crystal & symmetry & system & functional & remark & result & measured \\
\hline
Nb2TaP3 & Imm2, #44 & - & PBEsol & - & lowest optical phonon at the zone centre (negative if imaginary) 66.46 cm⁻¹ & - \\
FeOCl-type zirconium nitride bromide & - & - & r2SCAN+rVV10 & - & mean Bader charge (Zr) 2.36 e; mean Bader charge (N) -1.70 e; mean Bader charge (Br) -0.66 e & - \\
Sn5Ge3Si4 & Pm, #6 & - & LDA & - & density of states within about 0.4 eV of the Fermi level 0.104 states/eV per atom & - \\
AlMgY2 & P4/mmm, #123 & - & PBEsol & - & resistivity times mean free path, ρλ (mean over directions) 22.59 10⁻¹⁶ Ω m²; resistivity times mean free path, ρλ (in the basal plane) 22.35 10⁻¹⁶ Ω m²; resistivity times mean free path, ρλ (along c) 23.11 10⁻¹⁶ Ω m²; Poisson's ratio (Hill average) 0.252; longitudinal speed of sound in a polycrystal 5.041 km/s; transverse speed of sound in a polycrystal 2.903 km/s & - \\
SnHg3SeTe3 & R3m, #160 & - & PBEsol & - & formation energy -0.16 eV/atom & - \\
Rh3Pt & Cmmm, #65 & lattice parameters set to PtPd3 values & LDA & - & lowest optical phonon at the zone centre (negative if imaginary) 112.2 cm⁻¹ & - \\
Li3K2F5 & Amm2, #38 & - & r2SCAN & - & calculated least direct gap 7.19 eV & - \\
Hf2MoGa5 & I4/mmm & - & r2SCAN & - & interband ε2 (0.5 eV) 80; interband ε2 (0.75 eV) 46; interband ε2 (1 eV) 35; interband ε2 (1.25 eV) 27; interband ε2 (1.5 eV) 26; interband ε2 (2 eV) 22 & - \\
potassium dichromate & C2/c, #15 & - & r2SCAN shifted to the HSE06 gap & - & refractive index at 589 nm (at 33° from a) 1.93; refractive index at 589 nm (along b) 1.98; refractive index at 589 nm (at 31° from c) 2.02 & K2Cr2O7 (P-1): refractive index 1.738 (at 589 nm) \\
tin carbide & P4_2/mnm, #136 & - & PBEsol & - & lowest optical phonon at the zone centre (negative if imaginary) 45.89 cm⁻¹ & - \\
Zn3Nb3N & Fd-3m, #227 & - & r2SCAN & - & volume 14.0 Å³/atom & - \\
CdZnTe2 & I-42d & - & the relaxation of a second structure type (r2SCAN) & - & calculated functional's gap in the α-NaFeO2-type form 0.00 eV & - \\
wolframite-type nickel molybdate & - & neutral O vacancy, 4g position, fractional coordinates 0.28, 0.39, 0.43, O-rich chemical potential & r2SCAN+U & - & change of net moment 0.0 μB & - \\
InGaS2Se & Cmc21 & -0.75% uniaxial strain along [010] & rVV10 & without LO-TO splitting & highest zone-center phonon 353 cm-1 & - \\
AgNaO & I4/mmm, #139 & - & r2SCAN & - & mean on site force constant (Na) 63 N/m; mean on site force constant (Ag) 147 N/m; mean on site force constant (O) 162 N/m & - \\
TlBSe3 & Cc & - & r2SCAN & - & energy above hull 5 meV/atom; cohesive energy 3.47 eV/atom; density 5.97 g/cm³; formation energy with spin-orbit coupling -0.266 eV/atom & - \\